Conduction-band electrons in MgAg2SiS4 (I-42m, no. 121) was studied in HSE06 + spin-orbit coupling, where its thermopower S with 1e+18 carriers/cm³ at 900 K equals -464 μV K⁻¹, its thermopower S with 1e+19 carriers/cm³ at 900 K equals -270 μV K⁻¹ and its thermopower S with 1e+20 carriers/cm³ at 900 K equals -106 μV K⁻¹. Within DFT-r2SCAN, AgMgGd (P-62m, no. 189) is found to have an average net Bader charge per Gd atom of 1.32 e, an average net Bader charge per Mg atom of 1.22 e and an average net Bader charge per Ag atom of -2.54 e.